Calculated properties

formula, symmetry, theory, theoretical E_gap [eV]
NaNiRuO₄, Pmc2₁, r²SCAN+U, 0.0
Sc₄RhCu₃, Pmmm, r²SCAN, 0.0
SnSi4C, Cm, HSE06, 0.0
PbBiO2F, P21/m, HSE06, 3.3